Simulation summary

Pm-3m YMg(110)/Cmce P(010)
functional: r2SCAN+rVV10
remark: this method failed a lab check: work of separation
work per unit area to separate the interface into two free surfaces: 1.76 J m-2

a-HfSiO4–crystalline AlMo interface, with 4.5 O/nm² at the interface
functional: r2SCAN with HSE06 band edges
remark: a learned potential made the glass; doubtful
Schottky barrier Φp: 4.451 eV

orthorhombic Ba2AsS3I (Pnma), native I interstitial
functional: the study of a defect in DD-RSH-CAM (with r2SCAN+rVV10's lattice and size correction)
DD-RSH-CAM donor ionization energy: 2.86 eV
EA − E_VBM of the defect (DD-RSH-CAM): 1.75 eV
DD-RSH-CAM depth of the defect's deepest level from the nearer band edge: 1.75 eV

rhombohedral MgAg4Bi2 (R-3m)
functional: r2SCAN+rVV10
magnetization M: 0.00 Bohr magnetons per atom

tetragonal BaMg2Ge2 (P4/nmm)
functional: r²SCAN
reflection dip wavelength λ_dip: 660 nm
reflectance at the dip: 34 %

monoclinic SrCaAg2F6 (P21/c)
functional: r²SCAN
convex hull distance ΔE_hull: 94 meV atom⁻¹
cohesive energy (E_coh): 4.40 eV atom⁻¹
theoretical density: 4.75 g/cc

monoclinic AgCu4F8 (C2/m), neutral F vacancy defect (site 1 of 3), 26-atom simulation cell
functional: PBEsol
remark: doubtful: the average over energy may be far from the value at the Fermi level itself, and can even change the other way
density of electronic states g(E) within roughly 0.4 eV on either side of the Fermi level: 0.393 states/eV per atom
degree of spin polarisation around EF: -81.98 %

OsCl2F2 (Cmmm)
functional: r2SCAN+rVV10
Vzz(Cl): -16.8 ×10²¹ V/m²
asymmetry parameter of the electric field gradient at Cl: 0.67
size of the Cl NMR quadrupolar coupling CQ: 33.2 MHz
frequency of the uppermost Cl NQR line: 17.8 MHz
Vzz(F): 11.8 ×10²¹ V/m²
asymmetry parameter of the electric field gradient at F: 0.05